First-principles data

Q: What does rigid-ion Morse (force field) give for ordered Ba₀.₅Ca₀.₅TiO₃ [I4̄2m] (remark: doubtful)?
A: The cell volume V is 243.1 Å³, the number of atoms in the cell is 20 and the volume per atom is 12.16 Å³.

Q: What does GFN1-xTB (tight binding) give for Ni₂Co₃RuSi₄ [P2/m]?
A: The cell volume V is 128.5 Å³ and the number of atoms in the cell is 10.

Q: What does PET-OMat-S (machine-learned potential) give for As₄GeS₈ [F4̄3m]?
A: The cell volume V (Z = 4) is 1216 Å³.

Q: What does HSE03 give for Ti5Pt3 [Cmmm]?
A: The cell volume V is 251.1 Å³ and the number of atoms in the cell is 16.

Task: estimate the r²SCAN+rVV10 result for Zn2In2Se5 [P63/mmc].
Answer: cell volume V 475.4 Å³, number of formula units Z 2 and volume per atom 26.41 Å³

Q: What does r²SCANh give for LiNi₂FeO₄ [I4/mmm]?
A: The cell volume V is 141.3 Å³, the number of formula units Z is 2 and the volume per atom is 8.830 Å³.

Task: estimate the HSE06 result for ZnIn₂Te₄ [I4̄].
Answer: cell volume V 480.6 Å³, number of atoms in the cell 14 and volume per atom 34.33 Å³

Q: What does PBE+D3(BJ) give for HfPtSSe₃ [P3m1]?
A: The cell volume V (Z = 1) is 131.9 Å³.

Q: What does r2SCAN give for La₃RhIn₂Al₃ [P6̄2m]?
A: The cell volume V is 223.0 Å³ and the number of formula units Z is 1.

Q: What does r2SCAN give for ScGaO3 [Pnma]?
A: The cell volume V (Z = 4) is 200.2 Å³.

Q: What does r2SCAN give for Ba₂GaNbO₆ [Fm3̄m]?
A: The cell volume V is 524.4 Å³, the number of atoms in the cell is 40 and the volume per atom is 13.11 Å³.

Task: estimate the r²SCAN+U result for Cs₂PuCl₅ [Pnma].
Answer: cell volume V (Z = 4) 1146 Å³ and volume per atom 35.81 Å³